Simulation summary

- Cs2Li2SrBr6 [C2/m]: r²SCAN+rVV10 electron mass (at 4° from the normal to the ab plane) 0.36 m_e, electron mass (at 4° from a) 0.41 m_e, electron mass (along b) 0.42 m_e